Simulation summary

With r2SCAN+U, we obtain for KNiRuO4 (space group Pm) a volume of the conventional unit cell of 97.51 Å³ and a number of formula units Z of 1.
With PET-OMat-S (machine-learned potential), we obtain for Co2InBi2 (space group P21/m) a conventional cell volume (Z = 2) of 207.3 Å³.
With WC, we obtain for Cr3Sn (space group Pm-3n) a unit cell volume of 106.5 Å³ and a number of formula units Z of 2.
Calculations on PdS6Br2 (space group P-1) with LDA yield a volume of the conventional unit cell of 190.0 Å³ and a number of atoms in the cell of 9.
With r²SCAN, we obtain for Cs2HgTcBr6 (space group Fm-3m) a volume of the conventional unit cell of 1496 Å³ and a number of atoms in the cell of 40.
Calculations on C5H2N3Cl (space group P1) with PBE+D3 yield a volume of the conventional unit cell of 146.3 Å³ and a number of formula units Z of 1.
With r²SCAN, we obtain for Sr3WTe5 (space group P2/m) a unit cell volume of 2483 Å³, a number of formula units Z of 8 and a volume per atom of 34.49 Å³.
With r²SCAN, we obtain for Ba7V4O17 (space group R-3m) a cell volume (hexagonal axes, Z = 3) of 1526 Å³.
Calculations on Al4PAs2Sb (space group Pm) with LDA yield a cell volume of 184.7 Å³, a number of formula units Z of 1 and a volume per atom of 23.09 Å³.
Calculations on Pd5PtAg2 (space group P2/m) with r²SCAN yield a volume of the unit cell (8 atoms) of 123.6 Å³.
With GGA-PBEsol, we obtain for SrHfAu2Ga2 (space group P-6m2) a unit-cell volume (Z = 1) of 125.6 Å³.
Calculations on NaCu3Co4O12 (space group Im-3) with r2SCANh yield a unit cell volume of 342.8 Å³ and a number of formula units Z of 2.